First-principles data

ScTiCo4Al2 (space group P4/mmm) by r2SCAN+SOC → magnetic anisotropy energy density 0.021 MJ/m³, magneto-crystalline anisotropy energy E_MCA 0.0033 meV per magnetic atom